Simulation summary

| formula | space group | functional | result |
|---|---|---|---|
| HfNi₆Sn | P4/mmm | PBEsol | unit cell volume 99.47 Å³; number of formula units Z 1 |
| W₃ReS₇Te | P3m1 | rev-vdW-DF2 | unit cell volume 225.4 Å³; number of formula units Z 1 |
| Mg₁₅SnTe₁₆ | I-43m | r²SCAN | cell volume 2206 Å³; number of atoms in the cell 64 |
| BaSrCa₂Au₄Zn₄ | C2/m | PET-MAD-S 1.6 (machine-learned potential) | cell volume V 580.7 Å³; number of formula units Z 2 |
| Nb₂AsP | Imm2 | PET-OMAD-S (machine-learned potential) | unit cell volume 131.1 Å³; number of formula units Z 2 |
| HfSnO₄ | Cmmm | PW91 | unit cell volume (12 atoms) 152.0 Å³ |
| LaBiOSe2 | P4/nmm | r2SCAN+D4 | unit cell volume 250.0 Å³; number of formula units Z 2 |
| Li₁₃Nb₁₆O₃₂ | P-3m1 | r²SCAN | cell volume V 617.3 Å³; number of formula units Z 1; volume per atom 10.12 Å³ |